Simulation summary

formula; symmetry; method; result
RuNiGe2; Pmn21; PBEsol; "conventional cell volume (8 atoms) 111.0 Å³; volume per atom 13.88 Å³"
vanadium nickel boride VNiB3; I41/amd; r2SCAN; "conventional cell volume 312.8 Å³; number of formula units Z 8"
TiMoCo4; F-43m; PBEsol; conventional cell volume (24 atoms) 281.0 Å³
TlHgAsS3; Cmce; r2SCAN+rVV10; "conventional cell volume 1203 Å³; number of atoms in the cell 48"
zirconium chromium antimonide ZrCrSb; Pnma; PBEsol; conventional cell volume (Z = 4) 225.1 Å³
intermetallic MgPd5Zn2; I4/mmm; PET-MAD-S 1.6 (machine-learned potential); conventional cell volume (Z = 2) 233.5 Å³
intermetallic U2OsGa3; P63/mmc; r2SCAN; "conventional cell volume 223.8 Å³; number of atoms in the cell 12"
MgMnC2O6; R-3; PBE+U; "conventional cell volume (hexagonal axes) 304.8 Å³; number of atoms in the cell 30"
Ba2SrIn3Si3H3; R3; PBEsol; conventional cell volume (hexagonal axes, 36 atoms) 784.6 Å³
TaZn2Al; P4/mmm; r2SCAN; "conventional cell volume (Z = 1) 59.60 Å³; volume per atom 14.90 Å³"
ordered Ta1.5Nb1.5Ga; Pmm2; PBEsol; "conventional cell volume 134.6 Å³; number of atoms in the cell 8"
molybdenum antimonide MoSb; P63/mmc; MACE-MPA-0 (machine-learned potential); conventional cell volume (Z = 2) 86.33 Å³
green phase BaSm2CuO5; -; revPBE; conventional cell volume (Z = 4) 546.8 Å³
K3BP2; Immm; r2SCAN; "conventional cell volume 354.6 Å³; number of formula units Z 2"
V7Mo; R-3m; r2SCAN; "conventional cell volume (hexagonal axes) 654.7 Å³; number of atoms in the cell 48"
intermetallic RuNi2AgAl4; P4/mmm; SCAN; "conventional cell volume 103.2 Å³; number of atoms in the cell 8"
Tl4RuO4; C2/m; r2SCAN; "conventional cell volume 376.6 Å³; number of formula units Z 2; volume per atom 20.92 Å³"
intermetallic Ta3Co; P4/mmm; SOGGA; "conventional cell volume (Z = 1) 62.73 Å³; volume per atom 15.68 Å³"
CsInTe2; I-4m2; r2SCAN; conventional cell volume (Z = 2) 326.4 Å³
ordered Ga0.25Al0.75As0.75Sb0.25; Cm; r2SCAN; "conventional cell volume 389.4 Å³; number of atoms in the cell 16"
zinc molybdenum nitride ZnMoN2; P63mc; r2SCAN; conventional cell volume (Z = 2) 84.00 Å³
ordered ZnS0.2Se0.8; I-4m2; PBEsol; "conventional cell volume 435.0 Å³; number of atoms in the cell 20; volume per atom 21.75 Å³"
scandium indium phosphide Sc2InP3; P-6m2; MACE-MPA-0 (machine-learned potential); conventional cell volume (6 atoms) 119.2 Å³
paracelsian-type SrGa2Si2O8; -; r2SCAN; conventional cell volume (Z = 4) 720.2 Å³